Computed values

wurtzite AlN (P63mc), Sc on Al's site next to a vacancy of Al
functional: PBE0
remark: Sc_Al–v_Al can rearrange into a lower defect; v_Al can rearrange into a lower defect
binding energy (positive if they attract) (Sc_Al(0) + v_Al(+1) → Sc_Al–v_Al(+1)): -0.04 eV
binding energy (positive if they attract) (Sc_Al(0) + v_Al(0) → Sc_Al–v_Al(0)): 0.05 eV
binding energy (positive if they attract) (Sc_Al(0) + v_Al(-1) → Sc_Al–v_Al(-1)): 0.29 eV
binding energy (positive if they attract) (Sc_Al(0) + v_Al(-2) → Sc_Al–v_Al(-2)): 0.25 eV
binding energy (positive if they attract) (Sc_Al(0) + v_Al(-3) → Sc_Al–v_Al(-3)): 0.33 eV